First-principles data

DFT (r2SCAN) run on monoclinic MnRh2Te2Se2 [C2/m, monoclinic] finished: shear modulus G = 32.7 GPa, modulus of elasticity = 84.5 GPa, Poisson's ratio = 0.29, density = 7.39 g/cm3, bulk modulus of elasticity = 63.8 GPa, universal anisotropy index (5G_V/GR + KV/KR − 6) = 0.97
DFT (r2SCAN) run on monoclinic Hf2TiNbC4 [P2/m, monoclinic] finished: shear modulus G = 205 GPa, modulus of elasticity = 490 GPa, Poisson's ratio = 0.19, density = 9.78 g/cm3, bulk modulus of elasticity = 266 GPa, universal anisotropy index (5G_V/GR + KV/KR − 6) = 0.01